DFT results

We ran r²SCAN+rVV10 on Ag1 Cl6 Cs1 Pb2 [#1] and found that its volume of the unit cell is 309.5 Å³, its number of formula units Z is 1 and its volume per atom is 30.95 Å³.

We ran r2SCAN on Ti5V7Ge8C8 [P-3m1] and found that its cell volume is 347.8 Å³ and its number of formula units Z is 1.

We ran LDA on N2 Si1 Zn1 [#187] and found that its cell volume V (4 atoms) is 45.59 Å³.

We ran mBEEF on Pt6 Se5 Te1 [#155] and found that its unit cell volume (hexagonal axes) is 681.0 Å³, its number of atoms in the cell is 36 and its volume per atom is 18.92 Å³.

We ran PBEsol on LaYAlScO6 [R3] and found that its unit cell volume (hexagonal axes, 30 atoms) is 414.4 Å³ and its volume per atom is 13.81 Å³.

When Eu2 Ni12 P7 [#174] is calculated with r2SCAN, the cell volume (Z = 1) is 261.7 Å³ and the volume per atom is 12.46 Å³.

When Al2 Ba2 Cd1 O6 [#12] is calculated with HSE06, the unit cell volume (Z = 2) is 346.5 Å³ and the volume per atom is 15.75 Å³.

We ran optB86b-vdW on zincblende Sn0.5Ge0.5 and found that its cell volume (8 atoms) is 233.8 Å³.